DFT results

Ca3Al3NbSi2O14 in P321, Ti on Al's site by r²SCAN with HSE06 band edges -> no-phonon line energy for hole trapping by the defect in charge state 0 4.45 eV, lattice relaxation energy for hole capture by the 0 charge state 1.12 eV, mean energy of the phonons coupled to hole capture by a centre of charge 0 75 meV, lower limit of the Huang-Rhys parameter for hole capture at q = 0 14.9, classical barrier for nonradiative hole capture in charge state 0 2.48 eV, peak emission energy Eem for hole capture at charge 0 (if radiative) 3.33 eV
BiHfSnO₆ in P4₂nm by r²SCAN -> absolute value of the nuclear quadrupole coupling constant of hafnium 1125 MHz, highest Hf NQR frequency 237 MHz, Sn-site Vzz 6.99 ×10²¹ V/m², electric field gradient asymmetry η at the tin nucleus 0.50